First-principles data

With r²SCAN+rVV10, we obtain for non-crystalline 73.9In2O3·26.1ZnO (remark: a learned potential made the glass; this method failed its lab check; its conductivities tend to be low) a Allen-Feldman thermal conductivity at 300 K of 0.780 W/(m K) and a thermal diffusivity at 300 K of 0.314 mm²/s.

With r²SCAN+rVV10, we obtain for amorphous Hf59Zr41 oxynitride with 39% N (remark: a learned potential made the glass; this method failed its lab check; its conductivities tend to be low) a Allen-Feldman thermal conductivity at 300 K of 0.839 W/(m K) and a thermal diffusivity at 300 K of 0.347 mm²/s.

With r²SCAN+rVV10, we obtain for non-crystalline Sn15Te85 (remark: a learned potential made the glass; this method failed its lab check; its conductivities tend to be low) a Allen-Feldman thermal conductivity at 300 K of 0.162 W/(m K) and a thermal diffusivity at 300 K of 0.140 mm²/s.

With r²SCAN+rVV10, we obtain for amorphous As27Ge27S26Se20 (remark: a learned potential made the glass; this method failed its lab check; its conductivities tend to be low) a Allen-Feldman thermal conductivity at 300 K of 0.181 W/(m K) and a thermal diffusivity at 300 K of 0.125 mm²/s.